Within r²SCAN, V<sub>4</sub>MnS<sub>8</sub> [P6<sub>3</sub>/mmc] is found to have a hole eff. mass (ab plane) of 6.1 m0 and a c-axis hole mass m<sub>h</sub>,c of 6.0 m0. Within r²SCAN, IrAu<sub>3</sub>OF<sub>4</sub> [P-1] is found to have a D<sub>calc</sub> of 10.55 g/cm³, a decomposition energy (negative if stable) of 29 meV per atom and a density of states at the Fermi level of 0.17 per eV per atom. Fd-3m La2Hf2O7(110) on Fm-3m Al(110) was studied in r2SCAN+rVV10 (remark: an idealized interface; this method failed its lab check), where its inverse interfacial capacitance density including ionic relaxation equals 2.5 m²/F and its ΔEOT (relaxed ions) equals 0.9 Å. PaRb<sub>2</sub>I<sub>5</sub>Br [I4mm] was studied in r2SCAN+rVV10 shifted to the HSE06 gap, where its refractive index in the long-wavelength limit equals 1.84, its electronic contribution to the dielectric constant equals 3.38, its refractive index at 589 nm equals 1.88, its Δn(λ → ∞) equals 0.013, its optical birefringence at 589 nm equals 0.015 and its Abbe number V<sub>d</sub> equals 29.